Calculations on chalcopyrite BeSiP$_{2}$ with r2SCAN yield an E_above_hull of 0.0 meV per atom, a cohesive energy per atom of 4.26 eV atom⁻¹ and a crystal density of 2.46 g/cm^3.
Calculations on vanadium iron silicide (VFe$_{6}$Si) (space group P4/mmm) with r2SCAN yield an unscreened Drude plasma frequency ħω_p of 4.05 eV, a lowest principal unscreened plasma frequency of 3.53 eV, a lowest plasmon excitation energy of 17.86 eV, a fraction of incident sunlight absorbed by an opaque specimen of 39 %, a visible transmittance T$_{vis}$ at a film thickness of 10 nm of 16 % and a width of the hyperbolic frequency range of 0.00 eV.
Calculations on Ca$_{5}$Po$_{4}$Se (space group Immm) with r2SCAN+rVV10 yield a mean atomic volume of 33 Å³/atom.
Calculations on Rb2Mg5B4N8 (space group C2/c) with r2SCAN yield a crystal density of 2.46 g/cm^3, an energy relative to competing phases of 19 meV per atom and a cohesive energy per atom of 4.83 eV atom⁻¹.
With r2SCAN, we obtain for silver vanadium sulfide (AgV$_{4}$S$_{8}$) (space group F$\bar{4}$3m) a mean Ag Bader volume of 19.5 Å3, a mean V Bader volume of 9.2 Å3 and a mean S Bader volume of 22.8 Å3.
With HSE06, we obtain for Al$_{4}$NP$_{2}$Sb (space group P$\bar{4}$m2) (biaxially strained by +1.6% in the (110) plane) a lowest optical phonon frequency at Γ (imaginary shown as negative) of 71.67 cm^-1.
Calculations on Bi2O3 (space group R-3c) with r2SCAN+D4 yield a lowest optical phonon frequency at Γ (imaginary shown as negative) of 76.99 cm^-1, an orientationally averaged electronic relative permittivity ε$_{r}$,∞ of 6.399, a mean long-wavelength refractive index of 2.530 and a Δn (n$_{e}$ − n$_{o}$) of -0.004. Measurements on Bi2O3 (P21/c) find a refractive index of 2.45 (at 589 nm).
Calculations on La2TiZnAs2O2 (space group P-4m2) with r2SCAN yield a crystal density of 6.15 g/cm^3.
With r2SCAN, we obtain for rubidium potassium selenide (RbKSe) (space group P4/nmm) a calculated lowest direct band-gap energy E$_{dir}$ of 2.381 eV.
Calculations on promethia (Pm$_{2}$O$_{3}$) (space group P$\bar{3}$m1) with r2SCAN yield a conduction-band density-of-states effective mass of 1.2 mₑ, a conduction band effective density of states N$_{c}$ at room temperature of 3.5e+19 per cm³, an E$_{CB2}$ − E$_{CB1}$ of 1.52 eV, a hole effective mass of 1.7 mₑ, a valence band DOS mass of 1.8 mₑ and a 300 K effective density of valence-band states N$_{V}$ of 6.1e+19 per cm³.
With HISS, we obtain for AgPS (space group Pnma) a calculated lowest direct band-gap energy E$_{dir}$ of 1.398 eV.
With r2SCAN, we obtain for thallium scandium oxide (TlScO$_{3}$) (space group R3c) a mean atomic volume of 13 Å³/atom.
Calculations on Tl$_{2}$SeS$_{2}$ (space group Cmc2$_{1}$) with r2SCAN+rVV10 yield a mean atomic volume of 27 Å³/atom.
With HSE06 + spin-orbit coupling, we obtain for holes in Nb-Fe-Pd-Sn compound Nb$_{2}$FePdSn$_{2}$ (space group I$\bar{4}$2d) a 900 K Seebeck coefficient when doped to 1e+18 carriers per cubic centimeter of 40 μV/K, a 900 K Seebeck coefficient when doped to 1e+19 carriers per cubic centimeter of 484 μV/K, a 900 K Seebeck coefficient when doped to 1e+20 carriers per cubic centimeter of 372 μV/K and a 900 K Seebeck coefficient when doped to 1e+21 carriers per cubic centimeter of 184 μV/K.
With r2SCAN, we obtain for PrNaP$_{2}$S$_{6}$ (space group P2$_{1}$/c) a mean Na Bader volume of 10.3 Å3, a mean Pr Bader volume of 19.6 Å3, a mean P Bader volume of 10.6 Å3 and a mean S Bader volume of 29.6 Å3.
Calculations on Sr$_{3}$O$_{5}$C (space group I4/mcm) with r2SCAN yield a mean Sr Bader volume of 15.8 Å3, a mean C Bader volume of 2.5 Å3 and a mean O Bader volume of 13.3 Å3.
Calculations on Sr$_{4}$Ba$_{2}$As$_{3}$O$_{2}$ (space group I4/mmm) with r2SCAN+rVV10 yield a barium 5d density of states at the Fermi energy per eV per barium atom of 0.19, a strontium 4d density of states at the Fermi energy per eV per strontium atom of 0.11, an arsenic 4s density of states at the Fermi energy per eV per arsenic atom of 0.002, an arsenic 4p density of states at the Fermi energy per eV per arsenic atom of 1.34 and an oxygen 2p density of states at the Fermi energy per eV per oxygen atom of 0.093.
With r2SCAN, we obtain for Ag$_{2}$SiP$_{2}$ (space group I$\bar{4}$2d) a mean atomic volume of 18 Å³/atom.
With r2SCAN+D4, we obtain for copper silver oxide (CuAg$_{2}$O) (space group C2/m) (remark: doubtful: it includes the strain energy of another functional's geometry) an E$_{f}$ of -0.2 eV atom⁻¹.
With HSE06, we obtain for barium yttrium iron oxide (Ba$_{3}$YFe$_{2}$O$_{9}$) (space group P$\bar{3}$m1) a maximum absolute local magnetic moment on Fe (atomic-sphere integration) of 3.29 μB.
Calculations on bismuth indium sulfide (BiInS$_{2}$) (space group P3m1) with r2SCAN+rVV10 (remark: elastically unstable) yield a crystal density of 6.52 g/cm^3.
Calculations on rubidium actinium niobium oxide (RbAcNb$_{2}$O$_{7}$) (space group P4/mmm) with r2SCAN yield an effective mass of electrons of 0.58 mₑ.
With r2SCAN-L, we obtain for URh₅Al₂ (space group I4/mmm) (remark: doubtful: it includes the strain energy of another functional's geometry) an E$_{f}$ of -0.8 eV atom⁻¹.
Calculations on Zn2GaAl (space group C2/m) with r2SCAN+SOC yield an electronic density of states near the Fermi level (within about 0.2 eV) of 0.286 states/eV per atom and an average Fermi velocity of 14.28 10⁵ m/s.
Calculations on Sc12Ni6Te (space group Im-3) with r2SCAN yield an intraband plasma frequency of 1.82 eV, a √⟨v_F²⟩ of 1.90 ×10⁵ m/s and a bulk resistivity × electron mean free path of 30.8 ×10⁻¹⁶ Ω m².
With r2SCAN, we obtain for the (110) surface plane of barium scandium oxide (BaScO$_{3}$) (space group Pm$\bar{3}$m) (half a plane of O termination above BaScO) an atom-projected moment m of the O atoms closest to the surface of 0.76 μB.
With r2SCAN, we obtain for copper silver antimonide (CuAgSb) (space group I4/mmm) a DOS at the Fermi level (SOC included) of 0.37 per eV per atom.
With BEEF-vdW, we obtain for a slab cut parallel to the (001) plane of Mn-Co compound Mn$_{3}$Co$_{2}$ (thickness ≈ 9 Å, indexed as {11-21} in the underlying hexagonal cell, Ir substituted for the outermost Co) (remark: doubtful) a magnetic moment per atom of 0.8 μ_B/atom.
Calculations on CaFe2O4-type monocalcium gallate with r2SCAN yield an average net Bader charge per Ca atom of 1.56 e, an average net Bader charge per Ga atom of 1.97 e and an average net Bader charge per O atom of -1.37 e.
Calculations on lithium tantalum niobium oxide (Li$_{8}$TaNb$_{7}$O$_{24}$) (space group R3) with r2SCAN (remark: signs depend on the cell's orientation) yield an ionic contribution to the clamped EO tensor element r$_{33}$ of -22.4 pm/V, an ionic contribution to the clamped EO tensor element r$_{51}$ of -15.2 pm/V, an ionic contribution to the clamped EO tensor element r$_{13}$ of -7.95 pm/V, an ionic contribution to the clamped EO tensor element r$_{22}$ of 4.78 pm/V, an ionic contribution to the clamped EO tensor element r$_{11}$ of 0.10 pm/V and an ionic contribution to the clamped EO tensor element r$_{41}$ of 0.00 pm/V.
Calculations on Al4SnS7 (space group Pc) (at 600 K) with r2SCAN yield a 50% quantile of the κ$_{L}$-weighted phonon frequency distribution of 34 cm^-1 and a 90% quantile of the κ$_{L}$-weighted phonon frequency distribution of 240 cm^-1.
With HSE06, we obtain for PtTi (space group P4/mmm) (remark: doubtful: it includes the strain energy of another functional's geometry) an E$_{f}$ of -1.0 eV atom⁻¹.